Calculated properties

rhombohedral AlIn<sub>2</sub>ScO<sub>6</sub> (space group R3, no. 146) was studied in DFT-PBEsol, where its cell volume (hexagonal axes) equals 340.0 Å³ and its number of atoms in the cell equals 30.
Within MACE-MPA-0 (machine-learned potential), BaPbTi2O6 (space group Cm) is found to have a unit cell volume of 266.1 Å³ and a number of atoms in the cell of 20.
TiTaNbIr (space group F-43m) was studied in DFT-PBEsol, where its unit cell volume equals 253.2 Å³ and its number of formula units Z equals 4.
Within r2SCAN+U, Sr3CoRhO6 (space group C2/c) is found to have a volume of the conventional unit cell (44 atoms) of 589.2 Å³ and a volume per atom of 13.39 Å³.
MgZnAl (space group F-43m) was studied in r2SCAN+rVV10, where its volume of the conventional unit cell (Z = 4) equals 228.0 Å³.
Heusler SnRh<sub>2</sub>Mn was studied in SevenNet-0 (machine-learned potential), where its cell volume V (16 atoms) equals 250.4 Å³.
Y2Cr4Ge3C3 (space group C2/c) was studied in DFT-r2SCAN, where its conventional cell volume (48 atoms) equals 660.0 Å³ and its volume per atom equals 13.75 Å³.
orthorhombic WV (space group Cmmm, no. 65) was studied in DFT-r2SCAN, where its volume of the unit cell (Z = 2) equals 58.40 Å³.
orthorhombic Si<sub>2</sub>Se (space group Cmcm, no. 63) was studied in r2SCAN+D4, where its conventional cell volume equals 274.8 Å³, its number of formula units Z equals 4 and its volume per atom equals 22.90 Å³.
Within DFT-PBE, triclinic Hf<sub>5</sub>Sc<sub>2</sub>O<sub>13</sub> (space group P1, no. 1) is found to have a unit cell volume of 232.4 Å³, a number of atoms in the cell of 20 and a volume per atom of 11.62 Å³.
rhombohedral Ga<sub>2</sub>MgGeO<sub>6</sub> (space group R-3, no. 148) was studied in DFT-PBEsol, where its volume of the conventional unit cell (hexagonal axes) equals 313.3 Å³, its number of atoms in the cell equals 30 and its volume per atom equals 10.44 Å³.
Within DFT-PBEsol, SrCaGa2 (space group Amm2) is found to have a volume of the conventional unit cell of 217.8 Å³ and a number of formula units Z of 2.
Within DFT-r2SCAN, tetragonal CuNi<sub>3</sub> (space group P4/nmm, no. 129) is found to have a conventional cell volume (8 atoms) of 85.84 Å³.
Within DFT-r2SCAN, monoclinic Zn<sub>3</sub>Ni<sub>2</sub>Ca<sub>4</sub> (space group C2/m, no. 12) is found to have a unit cell volume (Z = 2) of 404.5 Å³.
cubic IrNaK<sub>2</sub>F<sub>6</sub> (space group Fm-3m, no. 225) was studied in PET-MAD-S 1.6 (machine-learned potential), where its unit cell volume equals 587.8 Å³ and its number of formula units Z equals 4.
Within r2SCAN+rVV10, tetragonal Li<sub>25</sub>Na<sub>8</sub>F<sub>33</sub> (space group I4/mmm, no. 139) is found to have a unit-cell volume (132 atoms) of 1195 Å³.
Within DFT-PBEsol, orthorhombic GeBi<sub>2</sub>SeTe<sub>3</sub> (space group Imm2, no. 44) is found to have a cell volume V (Z = 2) of 445.1 Å³.
Hf2SnO6 (space group P-31m) was studied in DFT-PBEsol, where its cell volume equals 109.0 Å³ and its number of atoms in the cell equals 9.
monoclinic V<sub>2</sub>CAs<sub>2</sub> (space group C2/m, no. 12) was studied in HSE06+D3(BJ), where its unit cell volume (Z = 2) equals 135.3 Å³.
Within DFT-r2SCAN, rhombohedral Pd<sub>3</sub>Ni<sub>13</sub>B (space group R-3m, no. 166) is found to have a volume of the conventional unit cell (hexagonal axes, Z = 3) of 569.2 Å³.
Within DFT-PBEsol, tetragonal TaCuAg<sub>2</sub>Te<sub>4</sub> (space group P-42m, no. 111) is found to have a conventional cell volume (Z = 1) of 232.7 Å³.
tetragonal ordered Sn<sub>0.5</sub>Si<sub>0.5</sub>C (space group P-4m2, no. 115) was studied in DFT-PBEsol, where its unit cell volume equals 51.53 Å³, its number of atoms in the cell equals 4 and its volume per atom equals 12.88 Å³.
trigonal Ga<sub>3</sub>AgY<sub>2</sub> (space group P3m1, no. 156) was studied in DFT-r2SCAN, where its conventional cell volume (Z = 1) equals 125.2 Å³ and its volume per atom equals 20.87 Å³.
Within DFT-r2SCAN, orthorhombic RhSc<sub>3</sub>N (space group Cmcm, no. 63) is found to have a cell volume V of 322.6 Å³ and a number of atoms in the cell of 20.
Within DFT-r2SCAN, trigonal W<sub>4</sub>ScN<sub>6</sub> (space group P-31m, no. 162) is found to have a cell volume V (Z = 2) of 234.3 Å³ and a volume per atom of 10.65 Å³.
theta-Ni2Si (space group P63/mmc) was studied in PET-OMat-S (machine-learned potential), where its conventional cell volume (Z = 2) equals 65.68 Å³.
rhombohedral ordered ScSe<sub>0.75</sub>S<sub>0.25</sub> (space group R-3m, no. 166) was studied in DFT-r2SCAN, where its unit cell volume (hexagonal axes, 24 atoms) equals 472.8 Å³.
orthorhombic BaSi<sub>2</sub>O<sub>5</sub> (space group Cmc2<sub>1</sub>, no. 36) was studied in DFT-PBE, where its unit cell volume (32 atoms) equals 583.7 Å³.
orthorhombic Zn<sub>9</sub>Mg<sub>2</sub>Th<sub>3</sub> (space group Immm, no. 71) was studied in DFT-r2SCAN, where its unit-cell volume (28 atoms) equals 545.7 Å³.
Within PW91, monoclinic NiCo<sub>3</sub>GeSi<sub>3</sub> (space group Pm, no. 6) is found to have a unit cell volume (Z = 1) of 98.96 Å³.
triclinic Mn<sub>6</sub>SrO<sub>12</sub>F (space group P1, no. 1) was studied in DFT-r2SCAN, where its volume of the unit cell (Z = 1) equals 278.2 Å³.
trigonal SrNa<sub>2</sub>Se<sub>2</sub> (space group P-3m1, no. 164) was studied in DFT-HSE06, where its unit cell volume equals 139.1 Å³ and its number of formula units Z equals 1.